First-principles data

At the DFT-r2SCAN level, YAuSi [P63/mmc] shows a total magnetic moment of 0.00 μB/formula unit.
According to rev-vdW-DF2, AuGaCl4 [C2/m] has a total magnetic moment of 0.00 μB per formula unit.
According to DFT-r2SCAN, CuMgMo2N2 [P63/mmc] (remark: the magnetic order is undecided) has a magnetic moment per formula unit of 0.00 μB.
At the DFT-r2SCAN level, pyrochlore Sm2Hf2O7 (remark: 4f moments left out) shows a total spin moment per formula unit of 0.00 μB.
According to DFT-r2SCAN, MoN [R-3m] has a total magnetic moment of 0.00 μB per formula unit.
At the DFT-HSE06 level, cubic Laves phase HfCo2 (remark: in its own antiferromagnetic order) shows a magnetic moment per formula unit of 0.00 μB.
According to DFT-HSE06, CaTi5O11 [Pnma] has a magnetic moment of 0.00 μB per formula unit.
According to r2SCAN+U, CsCr3TeO8 [C2/m] has a magnetic moment of 0.00 μB per formula unit.
According to DFT-r2SCAN, Fe3Co4Al [P4/mbm] has a magnetic moment of 14.99 μB per formula unit.
According to r2SCAN+D3(BJ), WV2S4Se2 [P-6m2] (remark: another spin order may be lower) has a magnetic moment per formula unit of 1.93 μB.
At the vdW-DF-cx level, RhCo [R-3m] (remark: another spin order may be lower) shows a magnetic moment per formula unit of 1.99 μB.
At the DFT-r2SCAN level, YReMn [Imma] shows a net moment of 0.00 μB/formula unit.
According to DFT-r2SCAN, HfMnRhFe [P4222] (remark: another spin order may be lower) has a total magnetic moment per formula unit of 4.52 μB.
At the DFT-r2SCAN level, BaZnSbTe4 [Pnnm] shows a net magnetic moment of 0.00 μB/formula unit.
According to DFT-r2SCAN, Co4SiGe [Pmn21] has a net magnetic moment of 3.17 μB/formula unit.
According to r2SCAN+U, Mn3Ta2O8 [I41/a] (remark: in its own antiferromagnetic order) has a magnetic moment of 0.00 μB/formula unit.
At the DFT-r2SCAN level, NiPd4GaAs [P4/mmm] shows a total spin moment of 0.00 μB per formula unit.
At the DFT-r2SCAN level, PrNiTeO6 [Pna21] (remark: 4f moments left out; the magnetic order is undecided) shows a magnetic moment per formula unit of 1.00 μB.
At the DFT-r2SCAN level, PaP3 [P63/mmc] shows a total magnetic moment of 0.00 μB/formula unit.
At the DFT-r2SCAN level, Ca3MoO6 [R-3c] shows a net magnetic moment of 0.00 μB per formula unit.
At the DFT-r2SCAN level, Ni2Pd3Pt [C2/m] shows a total magnetic moment of 3.13 μB/formula unit.
According to DFT-r2SCAN, Al2GeO5 [Cmcm] has a net magnetic moment per formula unit of 0.00 μB.
According to DFT-r2SCAN, Fe4Zn [Fmmm] (remark: the magnetic order is undecided) has a magnetic moment of 10.55 μB/formula unit.
At the DFT-r2SCAN level, Ag2MgSnTe4 [I-42m] shows a total spin moment of 0.00 μB per formula unit.
According to DFT-PBEsol, Fe5PdPt6 [Immm] (remark: another spin order may be lower) has a total magnetic moment of 16.99 μB per formula unit.
According to DFT-r2SCAN, Mn2TiVO6 [P-1] has a net magnetic moment of 0.00 μB/formula unit.
At the DFT-r2SCAN level, YPdSn [Pnma] shows a net magnetic moment of 0.00 μB/formula unit.
According to r2SCAN+U, La2ScVO6 [P21/c] has a net moment per formula unit of 0.00 μB.
According to DFT-r2SCAN, Sr5CoP4 [Cmcm] has a magnetic moment of 0.00 μB per formula unit.
According to DFT-r2SCAN, Co3RuSiGe [Pm] (remark: another spin order may be lower) has a total spin moment of 2.97 μB/formula unit.
According to DFT-r2SCAN, Nb2PH2 [P-3m1] has a total spin moment of 0.00 μB per formula unit.
According to DFT-r2SCAN, Mn4FeCo7Zn8 [P1] has a net magnetic moment per formula unit of 28.58 μB.